Computed values

Task: estimate the PET-OMat-S (machine-learned potential) result for Cd6Zn4Se2TeS7 (space group Pm).
Answer: enthalpy of formation -0.62 eV/atom

Q: What does r²SCAN+rVV10 give for Rb2PoI6 (space group I4/m)?
A: The enthalpy of formation is -0.95 eV/atom.

Q: What does r²SCAN + SOC give for electrons in antimony(III) sulfide (space group C2/m)?
A: The S (300 K, doping 1e+18 cm⁻³) is -483 uV/K, the S (300 K, doping 1e+19 cm⁻³) is -290 uV/K, the S (300 K, doping 1e+20 cm⁻³) is -126 uV/K and the S (300 K, doping 1e+21 cm⁻³) is -21 uV/K.

Q: What does TM give for the titanium zirconium vanadium germanide Ti2ZrVGe2 (space group P-4m2)?
A: The electronic DOS in a window of about ±0.4 eV centered on the Fermi energy is 0.820 states/eV per atom and the formation energy referenced to the P4/nmm phases of TiVGe and TiZrGe is 35.06 meV atom⁻¹.

Q: What does DFT-r2SCAN give for the magnesium hafnium nitride MgHf4N5 (space group I4/m)?
A: The shear elastic modulus is 182 GPa and the elastic modulus (E) is 443 GPa.

Q: What does r²SCAN+D3(BJ) give for the indium gallium sulfide InGaS3 (space group P63/mmc) (remark: doubtful: it includes the strain energy of another functional's geometry)?
A: The enthalpy of formation is -0.74 eV/atom.

Task: estimate the DFT-PBEsol result for the hafnium palladium silicide Hf2PdSi2 (space group Immm).
Answer: Debye temperature Θ_D from the average sound velocity 401.9 K

Q: What does r²SCAN+rVV10 give for C16H12BClN2 (space group P21)?
A: The enthalpy of formation is -0.09 eV/atom.

Task: estimate the r²SCAN+rVV10 result for the (001) surface of copper chromium thiophosphate (space group P21/c) (terminated by 6 S over Cu, from the bulk band edges).
Answer: surface electron affinity 4.75 eV

Q: What does r²SCAN and r²SCAN+rVV10 give for SrLaAsS (space group R3m)?
A: The largest component of the Pockels tensor is 3.84 pm/V, the max. electro-optic FOM (n³r) is 67.7 pm/V and the maximum n³r/ε with ε along the applied field is 4.36 pm/V.

Q: What does DFT-r2SCAN give for Cs3ClF6 (space group Immm)?
A: The m_e*[010] is 2.7 m_0 and the electron effective mass m_e* along the c direction is 15 m_0.

Q: What does DFT-r2SCAN give for K2TiO3 (space group Cmcm)?
A: The K/μ is 2.20, the longitudinal sound velocity is 5.70 km/s, the S-wave velocity V_S is 3.03 km/s, the v_m is 3.39 km/s, the Debye temperature θ_D is 402 K and the κ_ph,min is 1.0 W m⁻¹ K⁻¹.

Q: What does DFT-PBEsol give for Fe2Co3Al intermetallic (space group P-3m1)?
A: The phonon contribution to the resistivity at T = 300 K along the best-conducting axis is 4.64 micro-ohm cm, the average phonon-limited current spin polarization is 91 %, the unsigned mean current spin polarisation with phonon scattering alone is 91 % and the maximum spin polarization of the phonon-limited current over all directions is 92 %.

Task: estimate the r²SCAN+rVV10 result for CH2ClF (space group P21).
Answer: shear elastic modulus 5.8 GPa, elastic modulus (E) 14.5 GPa, Poisson ratio 0.25, density 1.81 g/cm3, hydrostatic bulk modulus 9.6 GPa and universal anisotropy 0.76

Q: What does DFT-r2SCAN give for α′H-calcium orthosilicate?
A: The conduction-band density-of-states effective mass is 0.46 m_0, the effective conduction band density of states (300 K) is 7.8e+18 cm⁻³, the spacing of the two lowest CBs is 0.67 eV, the m_h* is 3.2 m_0, the hole DOS effective mass is 4.4 m_0 and the N_V (300 K) is 2.3e+20 cm⁻³.

Task: estimate the r²SCAN+U result for the cobalt palladium fluoride CoPd2F9 (space group C2).
Answer: electron band mass 1.70 m_0